Calculated properties

Crystal & Space group & System & Method & Minimum optical phonon frequency ω$_{min}$ at the Γ point (imaginary modes negative) [1/cm] & Mean electronic dielectric constant ε$_{∞}$ & Isotropically averaged refractive index n(λ → ∞) & Birefringence n$_{∥}$ − n$_{⊥}$ relative to the optic axis \\
\hline
tetragonal Al$_{2}$Se$_{5}$ & #87 & +0.5% biaxial strain in the (001) plane & PBEsol+D3(BJ)-ATM & 100.0 & 11.10 & 3.332 & -0.882 \\